{"compound": "non-crystalline B0.62H0.38 (1.888 g/cc)", "method": "r2SCAN meta-GGA", "remark": "a learned potential made the glass", "static dielectric constant": 8.360}
{"compound": "non-crystalline Si0.57H0.43 (1.769 g/cc)", "method": "r2SCAN meta-GGA", "remark": "a learned potential made the glass", "static dielectric constant": 8.15}
{"compound": "amorphous In73Hf27 oxide", "method": "r2SCAN meta-GGA", "remark": "a learned potential made the glass", "static dielectric constant": 18.443}
{"compound": "non-crystalline Si0.65B0.2P0.15O1.975", "method": "r2SCAN meta-GGA", "remark": "a learned potential made the glass", "static dielectric constant": 3.88}